First-principles data

r²SCAN predicts that Li2MgCl2Br2 (Cmmm) has a cell volume V (14 atoms) of 301.7 Å³ and a volume per atom of 21.55 Å³.
r2SCAN+rVV10 gives Ti2AuZnSb3 (P3m1) a cell volume V (Z = 11) of 1663 Å³ and a volume per atom of 21.60 Å³.
r2SCAN+rVV10 predicts that O5Te2 (#4) has a cell volume V (Z = 2) of 192.5 Å³.
GGA-PBEsol gives BiHf2NaO6 (#99) a cell volume V of 137.9 Å³ and a number of atoms in the cell of 10.
r²SCAN gives NiPtCuAl (P4/nmm) a cell volume V (Z = 2) of 101.1 Å³.
vdW-DF-cx gives AgF2 (#140) a cell volume V of 335.3 Å³ and a number of atoms in the cell of 24.
LDA gives C2RhY (#38) a cell volume V (8 atoms) of 101.3 Å³ and a volume per atom of 12.67 Å³.
PET-OMAD-S (machine-learned potential) gives BiLiSr (#129) a cell volume V of 170.8 Å³ and a number of formula units Z of 2.
r²SCAN predicts that B2CsPd6 (#162) has a cell volume V (Z = 1) of 185.9 Å³.
GGA-PBEsol gives CuAu-ordered AgInS2 a cell volume V of 95.19 Å³ and a number of atoms in the cell of 4.
r²SCAN predicts that N2NbTa (#38) has a cell volume V of 255.1 Å³ and a number of formula units Z of 6.
r2SCAN+U predicts that Al3Cr3Li4O16Sb2 (#8) has a cell volume V (56 atoms) of 544.3 Å³.
PET-OMAD-S (machine-learned potential) predicts that HfNb2Si2 (#127) has a cell volume V (Z = 2) of 161.6 Å³.
PET-OMat-S (machine-learned potential) predicts that cubic BiLi3 has a cell volume V of 304.0 Å³, a number of atoms in the cell of 16 and a volume per atom of 19.00 Å³.
mBEEF predicts that InO4V (#30) has a cell volume V of 138.7 Å³, a number of formula units Z of 2 and a volume per atom of 11.56 Å³.
PET-MAD-S 1.6 (machine-learned potential) predicts that F6Li2Pb (#146) has a cell volume V (hexagonal axes, Z = 3) of 334.6 Å³.
r²SCAN predicts that CuO6RuSr2 (#87) (remark: doubtful: it relaxed to a cell whose proportions differ from the given one's by over 8%) has a cell volume V of 238.3 Å³ and a number of formula units Z of 2.
r²SCAN gives LaO12Y7 (#24) a cell volume V (Z = 4) of 1228 Å³.
BLYP predicts that PrPt (#62) has a cell volume V of 211.1 Å³ and a number of atoms in the cell of 8.
r2SCANh predicts that CrO16Sn7 (#5) has a cell volume V (Z = 2) of 548.6 Å³.
r²SCAN gives C2In2Ta3Ti (#156) a cell volume V of 122.6 Å³ and a number of atoms in the cell of 8.
GGA-PBEsol gives NbRu4Ti3 (#123) a cell volume V (Z = 1) of 115.6 Å³ and a volume per atom of 14.45 Å³.
HSE gives O3Si2 (#167) a cell volume V (hexagonal axes) of 468.3 Å³, a number of atoms in the cell of 30 and a volume per atom of 15.61 Å³.
r²SCAN predicts that CuNb2CS2 (P3m1) has a cell volume V of 88.08 Å³, a number of atoms in the cell of 6 and a volume per atom of 14.68 Å³.